First-principles data

| compound | symmetry | method | remark | result |
|---|---|---|---|---|
| cubic MoPt₃ | Pm3̄m, #221 | TM | - | volume of the unit cell 60.73 Å³; number of formula units Z 1 |
| trigonal LaPtSbO₆ | P3̄1m, #162 | SevenNet-0 (machine-learned potential) | - | volume of the unit cell 260.5 Å³; number of formula units Z 2 |
| orthorhombic Ta₅Pt | Cmmm, #65 | r2SCAN | - | volume of the unit cell 209.2 Å³; number of formula units Z 2 |
| tetragonal Au₂CdSiS₄ | I4̄2m, #121 | PBEsol | - | volume of the unit cell (Z = 2) 341.1 Å³ |
| tetragonal Au₂SnSb | P4/mmm, #123 | PBEsol+D3(BJ) | - | volume of the unit cell (Z = 1) 86.90 Å³ |
| tetragonal Ca(O₂)₂ (calcium superoxide) | I4₁/amd, #141 | r²SCAN+rVV10 | - | volume of the unit cell 253.4 Å³; number of atoms in the cell 20; volume per atom 12.67 Å³ |
| trigonal Ga₃Al₃As₅Sb | P3m1, #156 | GFN1-xTB (tight binding) | - | volume of the unit cell 283.8 Å³; number of formula units Z 1 |
| rhombohedral Au₄InGe | R3, #146 | PBEsol | - | volume of the unit cell (hexagonal axes) 332.5 Å³; number of formula units Z 3; volume per atom 18.47 Å³ |
| trigonal Cu₂InGaO₄ | P3̄m1, #164 | r²SCAN+rVV10 | - | volume of the unit cell 97.15 Å³; number of formula units Z 1 |
| cubic Ti₃GaB | Pm3̄m, #221 | rVV10 | - | volume of the unit cell 77.19 Å³; number of formula units Z 1; volume per atom 15.44 Å³ |
| tetragonal MoTcAlSi₂ | I4mm, #107 | r2SCAN | - | volume of the unit cell 136.7 Å³; number of formula units Z 2 |
| tetragonal Cu₂GeO₄ | I4̄2m, #121 | r2SCAN | - | volume of the unit cell 162.6 Å³; number of atoms in the cell 14; volume per atom 11.61 Å³ |
| ε-indium monoselenide | - | PET-OMat-S+D3(BJ) (machine-learned potential) | - | volume of the unit cell (8 atoms) 234.3 Å³ |
| CuGa2S3Br | P1 | PBEsol | doubtful: it relaxed to a cell whose proportions differ from the given one's by over 8% | volume of the unit cell 150.0 Å³; number of atoms in the cell 7; volume per atom 21.43 Å³ |
| trigonal Tb₂O₃ (terbium(III) oxide) | P3̄m1, #164 | OFR2 | - | volume of the unit cell 67.39 Å³; number of atoms in the cell 5 |
| Sn2SbAuTe5 | P3m1 | PET-OMAD-S (machine-learned potential) | - | volume of the unit cell 258.1 Å³; number of atoms in the cell 9; volume per atom 28.68 Å³ |
| trigonal Ge₃Zr₂HfO₉ | P3̄m1, #164 | PBE | - | volume of the unit cell (Z = 1) 218.9 Å³ |
| rhombohedral RuIr | R3̄m, #166 | PET-OMat-S (machine-learned potential) | - | volume of the unit cell (hexagonal axes, 6 atoms) 84.84 Å³; volume per atom 14.14 Å³ |
| trigonal BaSrIr₂O₆ | P3m1, #156 | PBEsol | - | volume of the unit cell 142.9 Å³; number of formula units Z 1 |
| monoclinic Pb₃SbBr₃ | P2₁/m, #11 | r²SCAN+rVV10 | - | volume of the unit cell 488.6 Å³; number of formula units Z 2 |
| rhombohedral Pb₄S₃Se | R3m, #160 | PET-OMAD-S (machine-learned potential) | doubtful: the cells may differ in a second way, such as a distortion that only some of them made, so their differences needn't come from the stated change | volume of the unit cell (hexagonal axes) 655.4 Å³; number of formula units Z 3 |
| orthorhombic CaLaNiN | Cmcm, #63 | r2SCAN | - | volume of the unit cell 315.8 Å³; number of atoms in the cell 16 |
| ScW | P4/nmm | HSE12s | - | volume of the unit cell (Z = 2) 79.22 Å³; volume per atom 19.81 Å³ |
| monoclinic Fe₂O(NO₃)₄ | C2, #5 | r²SCAN+U+rVV10 | - | volume of the unit cell (Z = 2) 495.1 Å³; volume per atom 13.03 Å³ |
| rhombohedral ZrSnO₃ | R3̄, #148 | r²SCAN+rVV10 | - | volume of the unit cell (hexagonal axes) 516.9 Å³; number of atoms in the cell 30; volume per atom 17.23 Å³ |
| orthorhombic HfRhAu₂ | Pmmn, #59 | r2SCAN | - | volume of the unit cell (8 atoms) 134.8 Å³; volume per atom 16.85 Å³ |
| trigonal SrZrPd₂Sb₂ | P3̄m1, #164 | r2SCAN | - | volume of the unit cell 142.0 Å³; number of atoms in the cell 6; volume per atom 23.66 Å³ |
| rhombohedral SbP₃ | R3, #146 | r2SCAN | - | volume of the unit cell (hexagonal axes, Z = 3) 276.5 Å³; volume per atom 23.04 Å³ |
| SrCdO2 | Pnma | LDA | - | volume of the unit cell (16 atoms) 228.7 Å³; volume per atom 14.29 Å³ |
| Cr3O | P-31c | PBEsol | - | volume of the unit cell 159.0 Å³; number of formula units Z 4 |
| tetragonal MgTi₂O₄ | I4₁/a, #88 | r²SCAN+U | - | volume of the unit cell (28 atoms) 314.4 Å³; volume per atom 11.23 Å³ |
| orthorhombic RhIr₃O₈ | Cmmm, #65 | LDA | - | volume of the unit cell (24 atoms) 247.9 Å³ |